Calculated properties

LaPt$_{3}$In$_{3}$ in P6$_{3}$/m was studied in r2SCAN, where its states at the Fermi level equals 0.50 per eV per atom. Within r2SCAN, Nd$_{2}$AuP$_{2}$O in C2/m is found to have a states at the Fermi level of 0.065 per eV per atom.